Simulation summary

| formula | space group | system | functional | remark | result |
|---|---|---|---|---|---|
| Cl5Hf2O | No. 139 | -2% biaxial strain in the (001) plane | r²SCAN | - | density of states within about 0.2 eV of the Fermi level 0.293 states/eV per atom; energy relative to the unstrained cell 11.73 meV/atom; mean in-plane stress, positive in tension -3.460 GPa |
| Ba2CaN2 | No. 139 | - | r²SCAN | - | density of states within about 0.2 eV of the Fermi level 0.818 states/eV per atom |
| (11-20)-oriented AuCNb2 surface | No. 160 | 6.2 Å film | r²SCAN | - | density of states within about 0.2 eV of the Fermi level 0.470 states/eV per atom |
| Cu5MnNi | No. 8 | - | GGA-PBEsol | not the ground state | density of states within about 0.2 eV of the Fermi level 0.597 states/eV per atom; spin polarisation near the Fermi level -26.65 %; largest spin moment on one atom 3.258 μB |